{"compound": "Ho2Pt8B", "space_group": "Amm2, #38", "method": "DFT-r2SCAN", "remark": "4f levels left out", "calculated energy band gap [eV]": 0.00}